{"compound": "quadruple perovskite SrCu3Sn4O12", "method": "HSE06", "share of the heat-carrying phonons' scattering that is by four-phonon collisions at 300 K by the Boltzmann equation in HSE06 [%]": 5.3}
{"compound": "CaNiSi2O6", "space_group": "C2/c", "system": "temperature: 300", "method": "HSE06", "share of the heat-carrying phonons' scattering that is by four-phonon collisions at 300 K by the Boltzmann equation in HSE06 [%]": 7.0, "free path beyond which half of the heat is carried at 300 K by the Boltzmann equation in HSE06 [nm]": 24.5}
{"compound": "rhombohedral AlV(BO3)2", "space_group": "R-3", "system": "temperature: 300, grain: 20", "method": "HSE06", "share of the heat-carrying phonons' scattering that is by four-phonon collisions at 300 K by the Boltzmann equation in HSE06 [%]": 2.6, "free path beyond which half of the heat is carried at 300 K by the Boltzmann equation in HSE06 [nm]": 46.5}